- NbTaBaO6 (No. 8): PBEsol static dielectric constant 15.7
- HgLi4N2 (No. 166): PBEsol static dielectric constant 11.0
- anhydrous sodium sulfate (No. 121): PBEsol static dielectric constant 4.3 [experiment: Na2SO4 (Fddd): static permittivity = 7.9 (298 K)]
- TiPoO4 (No. 13): r²SCANh static dielectric constant 129.5
- copper thiocyanate (No. 186): r²SCAN static dielectric constant 5.3
- CuAlSeS (I212121): B3LYP static dielectric constant 8.1
- chalcopyrite CuBSe2, uniaxial [110] strain of +1.5%: r²SCAN static dielectric constant 9.9
- MgBa3GeN4 (No. 52): r²SCAN static dielectric constant 22.3
- barium metaniobate (No. 8): r²SCAN static dielectric constant 101.0 [experiment: BaNb2O6 (orthorhombic): static permittivity = 30 (ceramic, at microwave frequencies)]
- Cu2BaO2 (No. 141), applied [001]–[100] shear of +4.5%: r²SCAN+D3(BJ) static dielectric constant 14.4
- ordered Ga0.8Al0.2P0.6As0.4 (No. 160), biaxially strained by +3% in the (10-10) plane, cell otherwise fixed: r²SCAN (remark: doubtful) static dielectric constant 12.6
- niobyl phosphate (No. 33): r²SCAN static dielectric constant 51.7